{"formula": "MgSn(BO3)2", "sg": "R-3", "xc": "r²SCAN+rVV10", "bulk modulus B_0 [GPa]": 159}
{"formula": "Be2SiC2", "sg": "P42/nmc", "xc": "r²SCAN", "bulk modulus B_0 [GPa]": 197}
{"formula": "Ag4CdGe2S7", "sg": "Cc", "xc": "r²SCAN", "bulk modulus B_0 [GPa]": 53}
{"formula": "LaRuAs2", "sg": "I4/mmm", "xc": "r²SCAN", "bulk modulus B_0 [GPa]": 98}
{"formula": "calcium monocarbide", "sg": "Immm", "xc": "r²SCAN", "bulk modulus B_0 [GPa]": 66}
{"formula": "NiCoSnF6", "sg": "P312", "xc": "r²SCAN+U", "bulk modulus B_0 [GPa]": 79}
{"formula": "HfVCo", "sg": "Amm2", "xc": "r²SCAN", "bulk modulus B_0 [GPa]": 161}
{"formula": "La9YMg2", "sg": "P4/mmm", "xc": "r²SCAN", "bulk modulus B_0 [GPa]": 27}
{"formula": "Mn2Rh6B", "sg": "Fm-3m", "xc": "r²SCAN", "bulk modulus B_0 [GPa]": 215}
{"formula": "Ti4ZnAl5", "sg": "P4/m", "xc": "r²SCAN", "bulk modulus B_0 [GPa]": 118}
{"formula": "TiVRh6", "sg": "P4/mmm", "xc": "r²SCAN", "bulk modulus B_0 [GPa]": 266}
{"formula": "CaMg3", "sg": "Fm-3m", "xc": "r²SCAN", "bulk modulus B_0 [GPa]": 32}
{"formula": "RuIrO4", "sg": "Cmmm", "xc": "r²SCAN", "bulk modulus B_0 [GPa]": 285}
{"formula": "Y2RuIrZn", "sg": "Imm2", "xc": "r²SCAN", "bulk modulus B_0 [GPa]": 118}
{"formula": "ScSb2O4Cl", "sg": "P4/mmm", "xc": "PET-OMat-S+D3(BJ) (machine-learned potential)", "bulk modulus B_0 [GPa]": 87}
{"formula": "YMg3Hf12C4N12", "sg": "Fmm2", "xc": "r²SCAN", "bulk modulus B_0 [GPa]": 241}